{"compound": "tetragonal As3 Ba2 Pd4 Sn1", "space_group": "P-4m2", "method": "r²SCAN", "density [g/cm³]": 7.93}